DFT results

We ran DFT-r2SCAN on strontium lanthanum protactinium oxide (Sr2LaPaO6) [P21/c, #14] and found that its Pa 5f orbital occupancy per atom is 1.5, its DOS-weighted average of E − E_VBM over occupied Pa 5f states is -1.26 eV, its O 2p orbital occupancy per atom is 4.9 and its DOS-weighted average of E − E_VBM over occupied O 2p states is -1.45 eV.
When Ta4C3N [Pm-3m] is calculated with DFT-r2SCAN, the Ta 5d orbital occupancy per atom is 3.3, the mean energy of the filled tantalum 5d states measured from the Fermi level is -4.67 eV, the C 2p orbital occupancy per atom is 3.4, the mean energy of the filled carbon 2p states measured from the Fermi level is -5.20 eV, the N 2p orbital occupancy per atom is 4.1 and the mean energy of the filled nitrogen 2p states measured from the Fermi level is -6.66 eV.
We ran DFT-r2SCAN on LaYNiPd intermetallic [Amm2, #38] and found that its La 5d orbital occupancy per atom is 2.3, its mean energy of the filled lanthanum 5d states measured from the Fermi level is -2.13 eV, its La 4f orbital occupancy per atom is 0.2, its mean energy of the filled lanthanum 4f states measured from the Fermi level is -1.83 eV, its Y 4d orbital occupancy per atom is 1.9 and its mean energy of the filled yttrium 4d states measured from the Fermi level is -1.98 eV.
We ran r2SCAN+rVV10 on rubidium actinium tin bromide (RbAcSn2Br8) [P-1, #2] and found that its Rb 4p orbital occupancy per atom is 6.0, its DOS-weighted average of E − E_VBM over occupied Rb 4p states is -9.63 eV, its Ac 6d orbital occupancy per atom is 1.6, its Ac 5f orbital occupancy per atom is 0.4, its DOS-weighted average of E − E_VBM over occupied Ac 5f states is -1.59 eV and its Sn 5s orbital occupancy per atom is 1.9.
We ran r2SCAN+rVV10 on sodium lead hafnium selenide (Na2Pb3HfSe6) [C2/m, #12] and found that its Pb 6s orbital occupancy per atom is 1.9, its DOS-weighted average of E − E_VBM over occupied Pb 6s states is -7.61 eV, its Pb 6p orbital occupancy per atom is 1.6, its Hf 5d orbital occupancy per atom is 2.6, its Se 4p orbital occupancy per atom is 4.7 and its DOS-weighted average of E − E_VBM over occupied Se 4p states is -2.63 eV.
We ran r2SCAN+rVV10 on Cs2Li2SnBr6 [C2/m] and found that its Cs 5p orbital occupancy per atom is 6.0, its DOS-weighted average of E − E_VBM over occupied Cs 5p states is -7.64 eV, its Sn 5s orbital occupancy per atom is 2.0, its DOS-weighted average of E − E_VBM over occupied Sn 5s states is -4.84 eV, its Sn 5p orbital occupancy per atom is 1.4 and its Br 4p orbital occupancy per atom is 5.6.
We ran DFT-r2SCAN on Hf2NbZn2 [C2/m] and found that its Hf 5d orbital occupancy per atom is 3.3, its mean energy of the filled hafnium 5d states measured from the Fermi level is -1.72 eV, its Nb 4d orbital occupancy per atom is 4.6, its mean energy of the filled niobium 4d states measured from the Fermi level is -1.36 eV, its Zn 3d orbital occupancy per atom is 9.9 and its mean energy of the filled zinc 3d states measured from the Fermi level is -7.28 eV.
We ran DFT-r2SCAN on titanium silver antimonide (Ti5AgSb3) [P63/mcm, #193] and found that its Ti 3d orbital occupancy per atom is 3.1, its mean energy of the filled titanium 3d states measured from the Fermi level is -1.65 eV, its Ag 4d orbital occupancy per atom is 9.7, its mean energy of the filled silver 4d states measured from the Fermi level is -5.63 eV, its Sb 5s orbital occupancy per atom is 1.5 and its mean energy of the filled antimony 5s states measured from the Fermi level is -10.54 eV.
When C8H7FO2 [P21/c, #14] is calculated with r2SCAN+rVV10, the F 2p orbital occupancy per atom is 5.3 and the DOS-weighted average of E − E_VBM over occupied F 2p states is -6.37 eV.
When Pd9Al2Sn intermetallic [P4/mmm, #123] is calculated with DFT-r2SCAN, the Sn 5p orbital occupancy per atom is 2.4 and the mean energy of the filled tin 5p states measured from the Fermi level is -4.24 eV.
When MnRu3Si2 [P4/mmm] is calculated with DFT-r2SCAN, the Mn 3d orbital occupancy per atom is 5.5, the mean energy of the filled manganese 3d states measured from the Fermi level is -2.85 eV, the Ru 4d orbital occupancy per atom is 7.6, the mean energy of the filled ruthenium 4d states measured from the Fermi level is -2.95 eV, the Si 3p orbital occupancy per atom is 2.6 and the mean energy of the filled silicon 3p states measured from the Fermi level is -5.00 eV.
When RbIr(PO4)2 [R-3, #148] is calculated with DFT-r2SCAN, the O 2p orbital occupancy per atom is 5.0 and the mean energy of the filled oxygen 2p states measured from the Fermi level is -3.87 eV.
We ran DFT-r2SCAN on Ta2RhPt intermetallic [P4/mmm, #123] and found that its Ta 5d orbital occupancy per atom is 4.0, its mean energy of the filled tantalum 5d states measured from the Fermi level is -2.67 eV, its Rh 4d orbital occupancy per atom is 8.2, its mean energy of the filled rhodium 4d states measured from the Fermi level is -3.10 eV, its Pt 5d orbital occupancy per atom is 8.8 and its mean energy of the filled platinum 5d states measured from the Fermi level is -4.37 eV.
When Ag2As2Se5 [C2/m] is calculated with r2SCAN+rVV10, the Ag 4d orbital occupancy per atom is 9.7, the mean energy of the filled silver 4d states measured from the Fermi level is -4.34 eV, the As 4s orbital occupancy per atom is 1.8, the mean energy of the filled arsenic 4s states measured from the Fermi level is -10.95 eV, the As 4p orbital occupancy per atom is 2.9 and the Se 4p orbital occupancy per atom is 4.4.
We ran r2SCAN+rVV10 on C16H16Au2Cl4CuN10 [C2/m] and found that its Cu 3d orbital occupancy per atom is 9.2, its DOS-weighted average of E − E_VBM over occupied Cu 3d states is -1.99 eV, its Au 5d orbital occupancy per atom is 9.0, its DOS-weighted average of E − E_VBM over occupied Au 5d states is -4.40 eV, its C 2p orbital occupancy per atom is 2.7 and its DOS-weighted average of E − E_VBM over occupied C 2p states is -4.49 eV.
When Sr2PtZn6 intermetallic [P-3m1, #164] is calculated with DFT-r2SCAN, the Pt 5d orbital occupancy per atom is 9.4, the mean energy of the filled platinum 5d states measured from the Fermi level is -3.12 eV, the Zn 3d orbital occupancy per atom is 10 and the mean energy of the filled zinc 3d states measured from the Fermi level is -7.45 eV.